Formula	Symmetry	Case	Theory	Remark	Result	measured
spinel ZnFe2O4	No. 227	at 300 K	r²SCAN+U	-	frequency below which heat is carried (50%) 59 cm-1; frequency below which heat is carried (90%) 145 cm-1	-
Hf3V2Ge3	P63/mcm	-	r²SCAN+rVV10	-	shear modulus 89 GPa; Young's modulus 221 GPa	-
TaNi4Al5	P4/mmm	(110) surface, 4.0 Å film	r²SCAN+rVV10	doubtful: it includes the strain energy of another functional's geometry	surface energy 2.10 J/m²	-
Mo2WCo5Ni4 intermetallic	No. 25	at 6 GPa	r²SCAN	-	density of states within about 0.4 eV of the Fermi level 1.069 states/eV per atom	-
Cs2RbAgF4	Immm	-	r²SCAN	-	mean electronic relative permittivity 2.437; long-wavelength refractive index (mean over directions) 1.561	-
ZnSnAsP	No. 9	-	r²SCAN	signs depend on the cell's orientation	Pockels coefficient (r23) -3.16 pm/V; Pockels coefficient (r13) 3.05 pm/V; Pockels coefficient (r42) -3.04 pm/V; Pockels coefficient (r51) 2.96 pm/V; Pockels coefficient (r11) -0.72 pm/V; Pockels coefficient (r33) -0.14 pm/V	-
sinoite (Si2ON2)	-	Cu-for-Si substitution	r²SCAN with HSE06 band edges	-	zero phonon line (electron capture at charge -1) 3.48 eV; relaxation energy (electron capture at charge -1) 0.66 eV; mean phonon energy (electron capture at charge -1) 105 meV; lower bound on the Huang Rhys factor (electron capture at charge -1) 6.3; classical barrier to nonradiative capture (electron capture at charge -1) 3.00 eV; emission peak if radiative (electron capture at charge -1) 2.82 eV	-
low quartz (SiO2)	-	Mg-Cu pair (Mg_Si–Cu_i)	HSE06	Mg_Si–Cu_i can rearrange into a lower defect; the host may rearrange around Mg_Si(0)	binding energy (positive if they attract) (Mg_Si(0) + Cu_i(+2) → Mg_Si–Cu_i(+2)) 1.92 eV	-
Rh2ZnB (rhodium zinc boride)	No. 160	-	r²SCAN	-	quadrupole coupling size (B) 0.164 MHz; highest NQR line (B) 0.082 MHz	-
LaNbO4 (lanthanum niobium oxide)	No. 141	-	r²SCAN	-	bulk modulus 115 GPa	LaNbO4 (C2/c): bulk modulus = 111 GPa
Pd4Ag3Zn2 intermetallic	No. 12	-	r²SCAN	-	states at the Fermi level 0.30 per eV per atom	-
SrMg11Cu intermetallic	No. 12	-	r²SCAN	-	width of hyperbolic range 0.00 eV; mean interband ε2 from 800 to 2500 nm 58	-
Y2CuSn3	Fmmm	-	r²SCAN	-	states at the Fermi level 0.32 per eV per atom	-
Zr2Si (zirconium silicide)	No. 129	-	PBEsol	-	bulk modulus 129 GPa	-
Sr2ZnSbP	Cmc21	-	HSE06+SOC	-	undoped Seebeck coefficient with scattering by density of states (300 K) 960 μV/K; undoped Seebeck coefficient with scattering by density of states (600 K) 482 μV/K; undoped Seebeck coefficient with scattering by density of states (900 K) 313 μV/K	-
GaTi4Se8 (gallium titanium selenide)	No. 166	-	r²SCAN	-	computed band gap 0.00 eV	-
CuNb3O8 (copper niobium oxide)	No. 14	Dy-for-Cu substitution	r²SCAN with HSE06 band edges	further charges may be stable	zero phonon line (hole capture at charge +1) 1.47 eV; relaxation energy (hole capture at charge +1) 0.32 eV; mean phonon energy (hole capture at charge +1) 79 meV; lower bound on the Huang Rhys factor (hole capture at charge +1) 4.1; classical barrier to nonradiative capture (hole capture at charge +1) 1.02 eV; emission peak if radiative (hole capture at charge +1) 1.15 eV	-
TiO2-II	No. 60	Si-for-Ti substitution	r²SCAN with HSE06 band edges	-	transition level above valence band (+1/0) 0.76 eV; transition level below conduction band (+1/0) 3.43 eV	-
MgPd2PtO6 (magnesium palladium platinum oxide)	No. 65	-	r²SCAN	-	volume 11.1 Å³ per atom	-
Na3MnNp2Se6 (sodium manganese neptunium selenide)	No. 12	-	r²SCAN+rVV10 shifted to the HSE06 gap	-	refractive index at 589 nm (along b) 2.13; refractive index at 589 nm (along a) 2.14; refractive index at 589 nm (perpendicular to the ab plane) 2.34	-
Ag2CdGeS4	No. 82	+0.75% biaxial strain in the (001) plane	MACE-MPA-0 (machine-learned potential)	-	volume 23.9 Å³ per atom	-
Ga2Al2Sb2O9	Pbam	-	r²SCAN shifted to the HSE06 gap	-	refractive index at 589 nm (along a) 1.98; refractive index at 589 nm (along b) 2.01; refractive index at 589 nm (along c) 1.99	-
Y3WO7 (yttrium tungsten oxide)	No. 63	-	r²SCAN+U	-	density 6.50 g/cm³; energy above competing phases 15 meV/atom	-
4H-AlN	No. 186	-	r²SCAN	-	percent change of axes for 1 percent of volume (a) 0.33; percent change of axes for 1 percent of volume (c) 0.34	-
TlPuV2O8	C2/m	-	r²SCAN	-	sizes of spin moments (with spin-orbit coupling, Pu) 2.61 μB; net spin moment (with spin-orbit coupling) 2.85 μB per formula unit	-
MoRu3Si2 (molybdenum ruthenium silicide)	No. 123	-	HSE06	doubtful: it includes the strain energy of another functional's geometry	formation energy -0.60 eV per atom	-
Mg2ScCu	F-43m	-	vdW-DF3-opt1	-	formation energy -0.08 eV per atom	-
La4Cu6MnS10	P-1	-	r²SCAN	-	largest spin moment within a sphere 4.34 μB	-
IrCu intermetallic	-	(100)-cut slab, about 11 Å thick ({111} on the underlying cubic axes), with Pt for the outermost Cu	LDA	-	density of states within about 0.2 eV of the Fermi level 1.152 states/eV per atom	-
PbZnTe2 (lead zinc telluride)	No. 38	on the lattice of PbCdTe2	r²SCAN+rVV10	-	mean distance to the nearest neighbour 2.838 Å; mean distance from the Zn site to its 5 nearest neighbours 3.061 Å	-
AlGaN (Al content 62.5%)/AlN interface, (0001) orientation, at the in-plane lattice constant of GaN	-	-	HSE06+SOC	-	electron barrier from the first layer into the second 0.618 eV; computed first layer's gap 4.31 eV; computed second layer's gap 5.08 eV	-
CsBe4P2As	No. 123	-	HSE06	-	computed band gap 1.05 eV	-